MS-PBEl gives Sr2MgAlIn2 (Cm) (+1.5% uniaxial strain along [010]) a mean density of states in a window of roughly ±0.2 eV centred on E_F of 0.411 states/eV per atom, an elastic strain energy of 1.618 meV atom⁻¹ and a uniaxial stress (+ tensile, − compressive) of 0.860 GPa.

DFT-r2SCAN predicts that B20 osmium monosilicide has an ε_elec from r2SCAN of 20.93.

DFT-r2SCAN predicts that CaNbSbO6 (P-31c) (at a temperature of 600 K) has a heat-carrier mean free path (median) of 13 nm, a median speed of heat-carrying phonons of 3.0 km s⁻¹ and a median phonon scattering time for heat-carrying modes of 4.0 ps.

DFT-r2SCAN gives Hf2ZrN (Cmmm) a spectral reflectance R(λ) at 450 nm of 51 %, a spectral reflectance R(λ) at 550 nm of 53 %, a spectral reflectance R(λ) at 633 nm of 56 % and a spectral reflectance R(λ) at 650 nm of 56 %.

DFT-r2SCAN gives Y3HfPd12 (P4/mmm) a ħω_p (intraband, unscreened) of 3.96 eV, an energy of the lowest plasmon mode of 9.53 eV, an α_s (opaque sample) of 50 %, a T_lum (film thickness 10 nm) of 15 %, an energy width ΔE of the hyperbolic window of 0.00 eV and an interband ε_2 averaged over 800–2500 nm of 7.2.

DFT (LDA) gives Mo2FeGaN (P4/mmm) (remark: doubtful: it includes the strain energy of another functional's geometry) a formation energy of -0.38 eV atom⁻¹.

DFT-r2SCAN gives CsRbO2 (Imm2) a lowest zone-center optical phonon frequency (negative if imaginary) of 79.24 1/cm.

r2SCAN+rVV10 predicts that ZrTeSeS (P2_1/m) has a V_zz(Se) of 32.4 ×10²¹ V/m², a η of the EFG at Se of 0.02, a V_zz(S) of 1.57 ×10²¹ V/m², a η of the EFG at S of 0.99, a magnitude of the S quadrupole coupling constant of 2.64 MHz and a highest pure quadrupole resonance frequency of sulfur of 1.52 MHz.